{"formula": "K2ReH9", "sg": "P-62m", "xc": "DFT-r2SCAN", "electron effective mass m_n* (density of states) [m0]": 9.0, "conduction-band effective DOS at 300 K [cm⁻³]": 6.8e+20, "ΔE to next CB [eV]": 0.03, "m_h* [m0]": 9.7, "effective hole mass for density of states calculations [m0]": 12, "effective density of states in the valence band at 300 K [cm⁻³]": 1.1e+21}
{"formula": "tetragonal Mo1 Nb5 W4", "sg": "P4/mmm", "xc": "DFT-r2SCAN", "hyperbolic bandwidth [eV]": 0.00, "mean interband ε″ (800–2500 nm)": 28}
{"formula": "orthorhombic Ca2 Ga2 O5", "sg": "Ima2", "case": "hole transport", "xc": "HSE06 + spin-orbit coupling", "Seebeck coefficient (1e+18 cm⁻³ doping, 900 K) [uV/K]": 695, "Seebeck coefficient (1e+19 cm⁻³ doping, 900 K) [uV/K]": 497, "Seebeck coefficient (1e+20 cm⁻³ doping, 900 K) [uV/K]": 299, "Seebeck coefficient (1e+21 cm⁻³ doping, 900 K) [uV/K]": 109}
{"formula": "tetragonal Mo2 Rh1 Ti2", "sg": "I4/mmm", "xc": "DFT-r2SCAN", "g(E_F) [per eV per atom]": 0.39}
{"formula": "rhombohedral Co4 Ga3 Mn1", "sg": "R-3m", "xc": "HSE03", "net magnetization [Bohr magnetons per atom]": 1.32}
{"formula": "hexagonal In1 Sb2 Ti6", "sg": "P-62m", "xc": "DFT-r2SCAN", "reflectance at 450 nm [%]": 52, "reflectance at 550 nm [%]": 48, "reflectance at 633 nm [%]": 50, "reflectance at 650 nm [%]": 52}
{"formula": "ZnGa2SnN4", "sg": "I-42m", "xc": "DFT-PBEsol", "lowest optical-branch frequency at the BZ center (negative for an imaginary mode) [cm^-1]": 159.5}
{"formula": "monoclinic As4 Ba3 Pd2", "sg": "C2/m", "xc": "r²SCAN+rVV10", "reflectance at 450 nm [%]": 39, "reflectance at 550 nm [%]": 41, "reflectance at 633 nm [%]": 41, "reflectance at 650 nm [%]": 41}
{"formula": "cubic Co4 Ni1 Ti1", "sg": "F-43m", "case": "fixed TiIrCo₄ cell", "xc": "MACE-MPA-0 (machine-learned potential)", "remark": "without LO-TO splitting", "highest Γ-point phonon frequency [cm^-1]": 338}
{"formula": "tetragonal Ge2 La1 Ni2", "sg": "I4/mmm", "xc": "DFT-r2SCAN", "g(E_F) [per eV per atom]": 0.79}
{"formula": "trigonal Mg1 Nb1 O9 Ra3 Ta1", "sg": "P3m1", "xc": "DFT-r2SCAN", "energy above the hull (EAH) [meV atom⁻¹]": 0.0, "atomisation energy per atom [eV/atom]": 6.23, "density [g/cm3]": 8.67, "formation energy per atom including spin-orbit coupling [eV/atom]": -3.162}
{"formula": "tetragonal F4 Pb1 Sr1", "sg": "P4/mmm", "xc": "r²SCAN shifted to the HSE06 gap + spin-orbit coupling", "static refractive index n(0)": 1.66, "clamped-ion dielectric permittivity ε(∞)": 2.75, "n(589 nm)": 1.68, "Δn (long-wavelength limit)": 0.001, "double refraction for 589 nm light": 0.002, "reciprocal dispersive power": 41}
{"formula": "rhombohedral Hf3 In1 V8", "sg": "R3m", "xc": "DFT-r2SCAN", "mean Bader effective charge Q_B of Hf [e]": 1.04, "mean Bader effective charge Q_B of V [e]": -0.30, "mean Bader effective charge Q_B of In [e]": -0.75}
{"formula": "L12 ZrPt₃", "case": "biaxially strained by -1.5% in the (001) plane", "xc": "r²SCAN+rVV10", "N(E) within ~0.2 eV of E_F [states/eV per atom]": 0.129, "energy difference ΔE with respect to the unstrained lattice [meV atom⁻¹]": 9.074, "average in-plane stress (σ_xx + σ_yy)/2 (tensile > 0) [GPa]": -6.194}
{"formula": "hexagonal Ag2 Mg3 Y1", "sg": "P6/mmm", "xc": "DFT-r2SCAN", "Y 4d partial density of states at the Fermi level per eV per Y atom": 1.59, "Ag 4d partial density of states at the Fermi level per eV per Ag atom": 0.038}
{"formula": "LaPdAuZn", "sg": "R3m", "xc": "DFT (LDA)", "formation energy from the elements [eV/atom]": -0.67}
{"formula": "monoclinic S1 Se2 Zn3", "sg": "Cc", "xc": "DFT-r2SCAN", "largest electro-optic tensor element r_ij [pm/V]": 2.56, "max. electro-optic FOM (n³r) [pm/V]": 38.4, "maximum n³r/ε with ε along the applied field [pm/V]": 4.18}
{"formula": "Sr3(Se2O5)(SeO3)Cl2", "sg": "Pnma", "xc": "DFT-r2SCAN", "electron effective mass m_n* (density of states) [m0]": 5.6, "conduction-band effective DOS at 300 K [cm⁻³]": 3.3e+20, "ΔE to next CB [eV]": 0.00, "m_h* [m0]": 6.8, "effective hole mass for density of states calculations [m0]": 13, "effective density of states in the valence band at 300 K [cm⁻³]": 1.1e+21}
{"formula": "tetragonal Au2 Cu5 Pd1", "sg": "I4/mmm", "xc": "DFT-r2SCAN", "Fermi-level density of states g(E_F) in the presence of SOC [per eV per atom]": 0.27}
{"formula": "ZrTiPd2Cu2Al2", "sg": "P-4m2", "case": "+2.25% uniaxial strain along [001]", "xc": "TPSS", "N(E) within ~0.2 eV of E_F [states/eV per atom]": 0.459}
{"formula": "monoclinic Cs1 Sb1 Se2", "sg": "P2₁/c", "case": "(100) face, terminated by Sb over Se, from the bulk band edges", "xc": "r²SCAN+rVV10", "E_vac − E_CBM [eV]": 3.15}
{"formula": "VₓCr₁₋ₓB₂ (x = 0.25)", "sg": "P6/mmm", "case": "randomly substituted solid solution", "xc": "DFT-r2SCAN", "average volume per atom [Å^3/atom]": 7.8}
{"formula": "MgPb3S4", "sg": "C2/m", "xc": "DFT-r2SCAN", "directional harmonic mean hole mass ⟨1/m_h*⟩⁻¹ [m0]": 0.247}
{"formula": "La2MgPd5", "sg": "I4mm", "xc": "DFT-r2SCAN", "reflectance trough wavelength [nm]": 390, "reflectance at the dip [%]": 41}